DFT results

crystal; space group; functional; average phonon frequency of the Be atoms [1/cm]; average phonon frequency of the Mn atoms [1/cm]; average phonon frequency of the Si atoms [1/cm]; average phonon frequency of the O atoms [1/cm]; average phonon frequency of the Se atoms [1/cm]
Be3Mn4Si3O12Se; P-43n, cubic; r2SCAN+U; 669; 189; 595; 517; 143